orthorhombic Ta2O3Cl3 [Cmmm], gap: HSE06, wavelength: 605, thickness: 500 by r²SCAN with independent particles and HSE06's gap, where absorption reaches 1 per μm (remark: by direct transitions alone, 2.59 eV above the indirect gap) -> photon energy at which absorption reaches 1 per μm 3.35 eV